According to r²SCAN, 2H-copper scandium oxide [No. 194] has a bulk over shear modulus of 3.04, a longitudinal sound speed of 6.85 km/s, a transverse sound speed of 3.28 km/s, a mean sound speed of 3.68 km/s, a Debye temperature of 470 K and a minimum lattice thermal conductivity of 1.4 W/(m K).
At the r2SCAN+rVV10 level, monoclinic rubidium cerium tin sulfide (Rb₂CeSnS₄) [No. 10] shows a distance to the next valence band of 1.38 eV.
According to r2SCAN+U+rVV10, monoclinic thallium chromium chloride (TlCr₂Cl₆) [No. 11] has an energy of formation of -1.31 eV per atom.
At the r²SCAN level, cubic calcium platinum germanide (CaPt₄Ge₁₂) [No. 204] shows an elastic constant (C11) of 156 GPa, an elastic constant (C12) of 90.9 GPa and an elastic constant (C44) of 6.6 GPa.
According to r2SCAN+rVV10, tetragonal intermetallic LiLaBi₂ [No. 129] has a colour CIELAB (L*) of 71, a colour CIELAB (a*) of -2, a colour CIELAB (b*) of -2 and a colour CIELAB (C*) of 3.
At the r²SCAN level, the (111) facet of cubic intermetallic Ru₂AlSn [No. 225] (terminated by Ru over Al and, on the other side, terminated by Sn over Ru) shows a mean surface energy of 2.44 J/m² and a mean tensile surface stress averaged over directions of 3.8 N/m.
At the r²SCAN level, the (100) facet of cubic cobalt nickel silicide (Co₇NiSi₁₆) [No. 225] (terminated by 8 Si over 4 Co) shows a work function of 4.82 eV.
At the PET-MAD-S 1.6 (machine-learned potential) level, orthorhombic intermetallic ScZr₄Cd [No. 65] shows a lowest optical phonon at the zone centre (negative if imaginary) of 98.22 cm⁻¹.
According to r2SCAN+rVV10, a small hole polaron in tetragonal magnesium cadmium selenide (MgCdSe₂) [No. 115] (remark: no self-trapped carrier was found) has a trapping energy of 0.00 eV.
At the r²SCAN level, monoclinic yttrium zinc germanide (YZn₁₁Ge) [No. 12] shows a mean Bader charge (Y) of 1.61 e, a mean Bader charge (Zn) of -0.09 e and a mean Bader charge (Ge) of -0.60 e.
According to MACE-MPA-0 (machine-learned potential), monoclinic indium gold antimonide (InAu₂Sb) [No. 6] (uniaxial [010] strain of +0.75%) has a volume of 22.7 Å³ per atom.
According to rSCAN, tetragonal TiZnAgCuS₄ [No. 82] (remark: doubtful: it includes the strain energy of another functional's geometry) has an energy of formation of -0.87 eV per atom.
According to HSE06 + spin-orbit coupling, Sr3InP3 [Pnma] has a undoped conductivity over relaxation time (900 K) of 0.0011 ×10¹⁸ per Ω m s.
According to r2SCAN+rVV10, a neutral La vacancy in KLaTi2O6 [Imm2] (40-atom cell, from the pure elements) has a defect formation energy of 12.79 eV.
At the r²SCAN level, orthorhombic intermetallic BaPd₆Au₆ [No. 71] shows a permittivity at 633 nm (ε1) of -4.9 and a permittivity at 633 nm (ε2) of 14.
At the r²SCAN level, orthorhombic scandium palladium germanide (ScPd₂Ge) [No. 63] shows an energy of formation of -0.85 eV per atom.